With DFT-r2SCAN, we obtain for Ti4C2Se (Cmcm) an average Bader volume of Ti of 10.0 Å³, an average Bader volume of C of 14.0 Å³ and an average Bader volume of Se of 22.5 Å³. Calculations on AlNi₄Hf (#216) with DFT-r2SCAN yield an average partial charge on hafnium by Bader partitioning of 1.58 e, an average partial charge on nickel by Bader partitioning of -0.67 e and an average partial charge on aluminum by Bader partitioning of 1.10 e. With DFT-HSE06, we obtain for K3Li2I5 (Imm2) a calculated energy band gap of 4.75 eV. Calculations on PdTi2S6 (P-1) with DFT-HSE06 yield a calculated band gap energy Eg of the free-standing monolayer of 1.02 eV. Calculations on Ga₁₂Pd₆Ba (#166) with DFT-r2SCAN yield a Ba-site Vzz of -0.27 ×10²¹ V/m², an EFG asymmetry (Ba) of 0.00, a size of the Ba NMR quadrupolar coupling CQ of 1.52 MHz, a highest zero-field quadrupole resonance frequency of the Ba nuclei of 0.758 MHz, a Pd-site Vzz of 0.96 ×10²¹ V/m² and an EFG asymmetry (Pd) of 0.10. With DFT-r2SCAN, we obtain for Au₆PdSc (#12) a spectral position of the reflectivity minimum of 570 nm and a reflectance at the dip minimum of 49 %. Calculations on a sheet of 3R-InSe (2 ML) with MACE-MPA-0+D3(BJ) (machine-learned potential) yield a cleavage energy Ecl of 0.29 J m-2. Calculations on CaMnO3 (Pnma) with DFT-r2SCAN yield a maximum local magnetic moment of 2.41 μ_B, a net magnetization of 0.00 T and an energy by which FM order is favored over the best competing order of -42 meV per magnetic atom. In experiments on CaMnO3 (Pnma), the ordered moment is 2.7 μB (perovskite, for Mn, 97% of Mn as Mn4+). With r2SCAN+rVV10, we obtain for MgH₄S₂Cl₂ (#12) a m*h (29° off [10−1]) of 0.66 m_0, a m*h (10° off [101]) of 1.1 m_0 and a b-axis hole effective mass of 8.7 m_0. With DFT-HSE06, we obtain for a Cl interstitial defect (Clᵢ) in 2H-WSe₂ an ε(+1/−1) − Ev of 0.25 eV and an Ec − ε(+1/−1) of 1.27 eV. Calculations on IrTl₂Li₂O₆ (#12) with DFT-r2SCAN yield a 6s orbital population per Tl atom (occupied states) of 1.0, an EF-referenced center of mass of the occupied Tl 6s partial DOS of -5.37 eV, a 6p orbital population per Tl atom (occupied states) of 0.7, an EF-referenced center of mass of the occupied Tl 6p partial DOS of -4.46 eV, a 5d orbital population per Ir atom (occupied states) of 6.5 and an EF-referenced center of mass of the occupied Ir 5d partial DOS of -4.05 eV. Calculations on holes in orthorhombic Ag2SO4 (Fddd) with r2SCAN + spin-orbit coupling yield a Seebeck coefficient at 300 K and a carrier concentration of 1e+18 cm⁻³ of 691 μV/K, a Seebeck coefficient at 300 K and a carrier concentration of 1e+19 cm⁻³ of 494 μV/K, a Seebeck coefficient at 300 K and a carrier concentration of 1e+20 cm⁻³ of 300 μV/K and a Seebeck coefficient at 300 K and a carrier concentration of 1e+21 cm⁻³ of 127 μV/K. Calculations on Ni on Cd's site in Ag2CdSiTeSe3 (Cm) with DFT-HSE06 yield an ε(0/−1) − Ev of 0.71 eV and an Ec − ε(0/−1) of 0.50 eV. Calculations on orthorhombic GeSe with HSE06 + spin-orbit coupling yield a σaa/τ at zero doping and T = 900 K of 0.0069 ×10¹⁸ per Ω m s, a σb/τ (undoped, 900 K) of 0.0025 ×10¹⁸ per Ω m s and an undoped conductivity σ along lattice vector c divided by scattering time τ at 900 K of 0.0033 ×10¹⁸ per Ω m s. With DFT-r2SCAN, we obtain for the 193Ir Mössbauer spectrum of IrRh₅Mg₄ (#123) an Ir Mössbauer shift δ (w.r.t. Ir metal) of 0.16 mm/s. With DFT-r2SCAN, we obtain for WCrIr6 (P4/mmm) a density of states at the Fermi energy including spin-orbit interaction of 0.57 per eV per atom and a spin-orbit-corrected cohesive energy E_coh of 6.48 eV/atom.